First-principles data

CaLa2Rh4Sb3 (space group P-4m2, tetragonal); DFT (r2SCAN); Fermi-level density of states 0.51 per eV per atom
BaMg4Ga (space group Pmma, orthorhombic); DFT (r2SCAN); Fermi-level density of states 0.37 per eV per atom
BaAuSn (space group Imm2, orthorhombic); DFT (r2SCAN); Fermi-level density of states 0.27 per eV per atom
ZrFe3Zn9 (space group C2/m, monoclinic); DFT (r2SCAN); Fermi-level density of states 0.39 per eV per atom
Ag4Al5 (space group P-1, triclinic); DFT (r2SCAN); Fermi-level density of states 0.30 per eV per atom
Sr3Ca12Mg (space group P4/mmm, tetragonal); DFT (r2SCAN); Fermi-level density of states 1.24 per eV per atom
Ti2BiSe (space group P2_1/c, monoclinic); DFT (r2SCAN); Fermi-level density of states 0.25 per eV per atom
La5Ru2Ag2 (space group Cmce); DFT (r2SCAN); Fermi-level density of states 0.57 per eV per atom
Mg2Co (space group I4/mcm); DFT (r2SCAN); Fermi-level density of states 0.40 per eV per atom
La2Pt3CuAs4 (space group P-4m2); DFT (r2SCAN); Fermi-level density of states 0.26 per eV per atom
Sr2MgIr4Ga3 (space group P-4m2); DFT (r2SCAN); Fermi-level density of states 0.29 per eV per atom
NiPt (space group P2/m, monoclinic); DFT (r2SCAN); Fermi-level density of states 0.67 per eV per atom
Pd4Au2Ga (space group P1); DFT (r2SCAN); Fermi-level density of states 0.33 per eV per atom
La2Pd4InSb3 (space group P-4m2); DFT (r2SCAN); Fermi-level density of states 0.38 per eV per atom
Co4Si (space group P-1); DFT (r2SCAN); Fermi-level density of states 0.73 per eV per atom
Ti3Ni2Pd3 (space group Immm, orthorhombic); DFT (r2SCAN); Fermi-level density of states 0.71 per eV per atom
La3YSb3 (space group C2, monoclinic); r2SCAN+rVV10; Fermi-level density of states 1.09 per eV per atom
CaMg3Zn3 (space group P2_1/m, monoclinic); DFT (r2SCAN); Fermi-level density of states 0.40 per eV per atom
FeCo6Ga5 (space group Cmmm, orthorhombic); DFT (r2SCAN); Fermi-level density of states 0.31 per eV per atom
V2B (space group I4/mcm, tetragonal); DFT (r2SCAN); Fermi-level density of states 0.58 per eV per atom
SrLaPd5Ge2 (space group P4/mmm, tetragonal); DFT (r2SCAN); Fermi-level density of states 0.61 per eV per atom
Zr2Ni3In5 (space group Cmc2_1, orthorhombic); DFT (r2SCAN); Fermi-level density of states 0.42 per eV per atom
Ni8PtP2 (space group Cm, monoclinic); DFT (r2SCAN); Fermi-level density of states 0.78 per eV per atom
La2Rh4Sn3 (space group Cmce); DFT (r2SCAN); Fermi-level density of states 0.56 per eV per atom
Ta4AlC2P (space group P-6m2, hexagonal); DFT (r2SCAN); Fermi-level density of states 0.35 per eV per atom
Y6TeSe5 (space group C2/m, monoclinic); r2SCAN+rVV10; Fermi-level density of states 0.42 per eV per atom
TiVSe4 (space group P2/m, monoclinic); r2SCAN+rVV10; Fermi-level density of states 0.29 per eV per atom
Pt3CuSi5 (space group C2/c, monoclinic); DFT (r2SCAN); Fermi-level density of states 0.27 per eV per atom
Sr2Ni2Ge (space group R-3m, rhombohedral); r2SCAN+rVV10; Fermi-level density of states 0.66 per eV per atom
Y4ZnBi (space group F-43m, cubic); DFT (r2SCAN); Fermi-level density of states 0.48 per eV per atom
Ba2Pd4GeBi3 (space group P-4m2, tetragonal); r2SCAN+rVV10; Fermi-level density of states 0.54 per eV per atom
Ca2Rh4PdAs3 (space group P-4m2, tetragonal); DFT (r2SCAN); Fermi-level density of states 0.68 per eV per atom